When BaCu2SnS4 (trigonal, P31) at ambient pressure is measured, the density is 4.574 g/cm³ (single crystal, calculated from X-ray cell). Calculations on BaCu2SnS4 [I222] (at 4 GPa) with HSE06 hybrid DFT yield a lattice constant a of 6.314 Å, a lattice constant b of 7.078 Å, a lattice constant c of 7.877 Å, a density of 4.824 g/cm³, a mean distance to the nearest neighbour of 2.342 Å and a shortest distance from Ba to its first shell of neighbours of 3.147 Å.
Calculations on B3 Mo1 V1 [Cmcm] with r2SCAN meta-GGA yield an elastic constant (C44) of 252 GPa, an elastic constant (C55) of 237 GPa and an elastic constant (C66) of 227 GPa.
With r2SCAN meta-GGA, we obtain for Bi2 Br1 O4 Yb1 [P4/mmm] an electron density of states mass of 14 m_e, an effective density of conduction states at 300 K of 1.3e+21 per cm³, a distance to the next conduction band of its spin of 0.95 eV, a hole mass of 4.2 m_e, a hole density of states mass of 6.1 m_e and an effective density of valence states at 300 K of 3.8e+20 per cm³.
With rev-vdW-DF2, we obtain for KRhSe2 [R3m] (+1.5% biaxial strain in the (0001) plane) a lowest optical phonon at the zone centre (negative if imaginary) of 100.6 cm⁻¹.
Calculations on O6 Pb1 Se1 W1 [P-1] with r2SCAN meta-GGA yield a distance to the next valence band of 0.17 eV.
With r2SCAN meta-GGA, we obtain for Ba2 Mo1 O6 Sr1(31-1) [C2/m] (O termination above O and O) a filled surface states above valence top of 0.46 eV and a tensile surface stress averaged over directions of 0.2 N/m.
With r2SCAN meta-GGA, we obtain for B2 Ba1 S6 [Cmce] a vibrational free energy (50 K) of 59 meV/atom, a vibrational free energy (100 K) of 56 meV/atom, a vibrational free energy (200 K) of 43 meV/atom, a vibrational free energy (298 K) of 21 meV/atom, a vibrational free energy (600 K) of -82 meV/atom and a vibrational free energy (1000 K) of -275 meV/atom.
Calculations on Cs2PbCd2S4 [C2/m] with r2SCAN+rVV10 yield a band centre from the valence band top (filled shells, Cd 4d) of -8.25 eV, an electrons per atom (filled shells, S 3p) of 5.1 and a band centre from the valence band top (filled shells, S 3p) of -1.98 eV.
With r2SCAN meta-GGA, we obtain for Nb2 Pd1 Pt3 [Pmm2] an elastic constant (C11) of 389 GPa, an elastic constant (C12) of 214 GPa, an elastic constant (C13) of 121 GPa, an elastic constant (C22) of 357 GPa, an elastic constant (C23) of 215 GPa and an elastic constant (C33) of 413 GPa.
Calculations on Ir1 O6 Pd1 Sr2 [C2/m] with r2SCAN meta-GGA yield a gap slope with pressure of -4.4 meV/GPa, a calculated gap slope with log volume of 0.52 eV, a calculated least direct gap slope with log volume of 0.84 eV, a log moment slope with log volume of 0.25 and a hydrostatic bulk modulus of 118 GPa.
Calculations on KNa2CuO2 [I4mm] with DFT (PBEsol) yield an energy of formation of -1.13 eV/atom.
Calculations on $\mathrm{Vac_{Be}}$ in ordered BeTe$_{0.75}$Se$_{0.25}$ [P-4m2] (Wyckoff position 2g (0, 0.5, 0.61)) with r2SCAN with HSE06 band edges (remark: further charges may be stable) yield a zero phonon line (electron capture at charge -1) of 1.63 eV.